Calculations on a neutral tellurium vacancy (site 2 of 4) in NbW3Se4Te4 in Pm (24-atom cell, from the pure elements) with PET-MAD-S 1.6 (machine-learned potential) (remark: doubtful: it includes the strain energy of another functional's geometry) yield a ΔEf of 2.62 eV.

Calculations on La2Ag3AuSi4 in C222 with PBEsol yield a minimum optical phonon frequency ω_min at the Γ point (imaginary modes negative) of 74.78 1/cm.

With r2SCAN, we obtain for NiTaO4 in I41md an average volume per atom of 10.6 Å^3/atom.

Calculations on Ca2MgRuO6 in P21/c with r2SCAN (remark: without LO-TO splitting) yield a highest optical phonon frequency at Γ of 745 1/cm.

With r²SCAN+rVV10, we obtain for Rb4Pa3US12 in Im-3m an abs(m_spin) on U (SOC) of 1.07 μB.

With PBEsol, we obtain for SrCaO2 in R-3m a static εr of 18.0.

With HSE06, we obtain for Ba6Rh2AsI3 in C2/m a computed lowest direct bandgap of 1.26 eV, a computed band gap with SOC of 1.26 eV and a computed SOC-corrected minimum direct gap of 1.26 eV.

With PBEsol+DMFT, we obtain for MoPt in Pmma (+1.2% shear strain between [010] and [001]) a maximum long-time d-shell magnetic moment in the paramagnetic phase of 0.116 μB, an instantaneous d-shell moment (maximum over sites) of 1.757 μB and a quasiparticle mass enhancement of 1.083.

With r²SCAN with HSE06 band edges, we obtain for a silicon-on-boron substitution in alpha-lithium orthoborate a ZPL (h⁺ capture at q = -1) of 4.57 eV, a dFC (hole capture, initial charge state -1) of 1.95 eV, a ⟨ħω⟩ (h⁺ capture, initial q = -1) of 86 meV, a S (Huang–Rhys, lower bound) for h⁺ capture at q = -1 of 22.6, a classical barrier for nonradiative hole capture in charge state -1 of 0.88 eV and a vertical emission energy for radiative hole capture by the -1 state of 2.62 eV.

With r²SCAN with HSE06 band edges, we obtain for a Ru contact to InAlP2 (001) (remark: this method failed a lab check: a barrier's change between two contacts on one III–V crystal; this method failed a lab check: a barrier's change between two nitrides or other such compounds on Si or Ge) a barrier height ΦBn of 1.29 eV and a barrier height ΦBp of 0.94 eV.

With r²SCAN+rVV10, we obtain for Rb3ThPu2Te6 in C2/m a formation enthalpy of -1.47 eV per atom.

With HSE06 with spin–orbit coupling, we obtain for an In0.1875Al0.125Ga0.6875As/Al0.75Ga0.25As0.8125P0.1875 heterostructure, pseudomorphic on GaAs(001) a conduction band offset Ec(Al0.75Ga0.25As0.8125P0.1875) − Ec(In0.1875Al0.125Ga0.6875As) of 0.200 eV, a valence band offset Ev(In0.1875Al0.125Ga0.6875As) − Ev(Al0.75Ga0.25As0.8125P0.1875) of 0.511 eV, a computed band gap of In0.1875Al0.125Ga0.6875As of 1.23 eV and a computed band gap of Al0.75Ga0.25As0.8125P0.1875 of 1.94 eV.